| Compound | Space group | Functional | Result |
|---|---|---|---|
| orthorhombic YRhZn | Pnma | r2SCAN | unscreened plasma frequency 3.89 eV; RMS Fermi velocity 4.68 ×10⁵ m/s; product of resistivity and mean free path 16.6 ×10⁻¹⁶ Ω m²; ħω_p,min 2.95 eV; largest principal plasma frequency 4.55 eV; ρ$_{0λ}$ along the best axis 11.9 ×10⁻¹⁶ Ω m² |
| hexagonal GdYO$_2$ | P6$_3$/mmc | r2SCAN | EFG tensor eigenvalue V$_{zz}$ for O -2.19 ×10²¹ V/m²; O quadrupolar asymmetry parameter η$_Q$ 0.05; magnitude of C$_Q$(O) 1.36 MHz; frequency of the uppermost O NQR line 0.407 MHz |